Q: What does r²SCAN+rVV10 give for Co3MnTa2 (space group P6_3/mmc)?
A: The cell volume V is 153.8 Å³ and the number of formula units Z is 2.

Q: What does SevenNet-l3i5 (machine-learned potential) give for GaPdZr2 (space group P4/mmm) (remark: doubtful: it relaxed to a cell whose proportions differ from the given one's by over 8%)?
A: The cell volume V (Z = 1) is 75.38 Å³.

Task: estimate the DFT-PBEsol result for Ru3LiSi2 (space group I4/mmm).
Answer: cell volume V 288.5 Å³, number of formula units Z 4 and volume per atom 12.02 Å³

Task: estimate the DFT (r2SCAN) result for MnP2 (space group Pnnm).
Answer: cell volume V (Z = 2) 81.42 Å³ and volume per atom 13.57 Å³

Q: What does DFT (LDA) give for CsGeN (space group P4/nmm)?
A: The cell volume V is 174.4 Å³, the number of formula units Z is 2 and the volume per atom is 29.07 Å³.

Q: What does DFT-PBEsol give for cubic GeTe (space group Fm-3m)?
A: The cell volume V is 215.2 Å³ and the number of formula units Z is 4.

Q: What does PET-OMat-S (machine-learned potential) give for B2 NiAl?
A: The cell volume V (2 atoms) is 24.03 Å³.

Task: estimate the DFT-PBEsol result for CuSr2K (space group P-3m1).
Answer: cell volume V 354.5 Å³ and number of atoms in the cell 8

Task: estimate the DFT (r2SCAN) result for Ni5Zr (space group P6/mmm).
Answer: cell volume V 74.94 Å³ and number of atoms in the cell 6

Task: estimate the DFT (r2SCAN) result for Y5As3 (space group P6_3/mcm).
Answer: cell volume V 383.2 Å³, number of atoms in the cell 16 and volume per atom 23.95 Å³

Task: estimate the SG4 result for CaYPt2 (space group P4/mmm).
Answer: cell volume V 82.42 Å³ and number of formula units Z 1

Q: What does DFT (r2SCAN) give for WNb2La2SrO12 (space group I4_1/a)?
A: The cell volume V (Z = 4) is 1030 Å³ and the volume per atom is 14.31 Å³.

Q: What does HSEsol give for AlNb2N (space group P6_3/mmc)?
A: The cell volume V is 108.3 Å³, the number of formula units Z is 2 and the volume per atom is 13.53 Å³.

Task: estimate the r²SCAN+rVV10 result for Th2O3Se (space group P4/nmm).
Answer: cell volume V 201.1 Å³, number of formula units Z 2 and volume per atom 16.76 Å³

Task: estimate the DFT-PBEsol result for ScAgSeTe (space group R-3m).
Answer: cell volume V (hexagonal axes, 24 atoms) 571.5 Å³

Q: What does rVV10 give for CsCl-type CdTm?
A: The cell volume V (2 atoms) is 50.98 Å³.

Task: estimate the DFT (r2SCAN) result for Al2InP2Sb (space group Imm2).
Answer: cell volume V 296.0 Å³ and number of formula units Z 2

Task: estimate the SevenNet-l3i5 (machine-learned potential) result for SnNi2Ru2GeSi2 (space group Pm) (remark: doubtful: it relaxed to a cell whose proportions differ from the given one's by over 8%).
Answer: cell volume V (8 atoms) 116.8 Å³ and volume per atom 14.60 Å³

Q: What does DFT (r2SCAN) give for PrVO4 (space group I41/a)?
A: The cell volume V is 315.1 Å³ and the number of formula units Z is 4.

Task: estimate the PET-MAD-S 1.6 (machine-learned potential) result for Heusler ZrNi2Ga (space group Fm-3m).
Answer: cell volume V (Z = 4) 222.8 Å³ and volume per atom 13.93 Å³

Task: estimate the hybrid DFT (HSE06) result for Al5Co2Ru3 (space group P2/m).
Answer: cell volume V 124.4 Å³ and number of formula units Z 1

Task: estimate the DFT-PBE result for Fe6CuNi (space group P4/mmm).
Answer: cell volume V (Z = 1) 93.67 Å³ and volume per atom 11.71 Å³

Task: estimate the PET-OMAD-S (machine-learned potential) result for Pt2Ge3 (space group P-3m1).
Answer: cell volume V 87.47 Å³ and number of atoms in the cell 5

Q: What does PET-OMat-S (machine-learned potential) give for In6Ir4Sr (space group I-42m)?
A: The cell volume V is 500.9 Å³ and the number of formula units Z is 2.